r2SCAN predicts that cubic Cu₂ZrMg [#225] has an ωp of 4.38 eV, a square root of the mean-square Fermi velocity of 5.42 ×10⁵ m/s and a resistivity–mean free path product (ρλ) of 14.5 ×10⁻¹⁶ Ω m². r2SCAN gives Ag2CuSb [P4/mmm] an ωp of 7.25 eV, a square root of the mean-square Fermi velocity of 11.4 ×10⁵ m/s, a resistivity–mean free path product (ρλ) of 10.9 ×10⁻¹⁶ Ω m², a lowest Drude plasma frequency of 7.07 eV, a max. plasma freq. of 7.33 eV and a resistivity–mean free path product along the best axis of 10.6 ×10⁻¹⁶ Ω m². r2SCAN gives monoclinic Al₂V₅H₂ [#12] an ωp of 1.95 eV, a square root of the mean-square Fermi velocity of 1.72 ×10⁵ m/s, a resistivity–mean free path product (ρλ) of 24.8 ×10⁻¹⁶ Ω m², a lowest Drude plasma frequency of 1.24 eV, a max. plasma freq. of 2.65 eV and a resistivity–mean free path product along the best axis of 14.5 ×10⁻¹⁶ Ω m². r2SCAN predicts that orthorhombic Ni₃Y₆La [#36] has an ωp of 1.03 eV, a square root of the mean-square Fermi velocity of 1.12 ×10⁵ m/s, a resistivity–mean free path product (ρλ) of 57.5 ×10⁻¹⁶ Ω m², a lowest Drude plasma frequency of 0.93 eV, a max. plasma freq. of 1.12 eV and a resistivity–mean free path product along the best axis of 53.4 ×10⁻¹⁶ Ω m². r2SCAN predicts that CaLaSi3 [Cmcm] has an ωp of 3.12 eV, a square root of the mean-square Fermi velocity of 4.36 ×10⁵ m/s, a resistivity–mean free path product (ρλ) of 23.4 ×10⁻¹⁶ Ω m², a lowest Drude plasma frequency of 2.34 eV, a max. plasma freq. of 4.06 eV and a resistivity–mean free path product along the best axis of 14.8 ×10⁻¹⁶ Ω m². r2SCAN predicts that Ag2Zn3Ga8 [Cmmm] has an ωp of 6.73 eV, a square root of the mean-square Fermi velocity of 9.60 ×10⁵ m/s, a resistivity–mean free path product (ρλ) of 11.1 ×10⁻¹⁶ Ω m², a lowest Drude plasma frequency of 6.13 eV, a max. plasma freq. of 7.38 eV and a resistivity–mean free path product along the best axis of 9.17 ×10⁻¹⁶ Ω m². r2SCAN predicts that Co3Ru [I4/mmm] has an ωp of 5.08 eV, a square root of the mean-square Fermi velocity of 3.93 ×10⁵ m/s, a resistivity–mean free path product (ρλ) of 8.04 ×10⁻¹⁶ Ω m², a lowest Drude plasma frequency of 4.56 eV, a max. plasma freq. of 5.31 eV and a resistivity–mean free path product along the best axis of 7.33 ×10⁻¹⁶ Ω m². r2SCAN+rVV10 gives tetragonal ReOF₃ [#136] an ωp of 3.75 eV, a square root of the mean-square Fermi velocity of 5.49 ×10⁵ m/s, a resistivity–mean free path product (ρλ) of 20.9 ×10⁻¹⁶ Ω m², a lowest Drude plasma frequency of 0.03 eV, a max. plasma freq. of 6.50 eV and a resistivity–mean free path product along the best axis of 6.98 ×10⁻¹⁶ Ω m².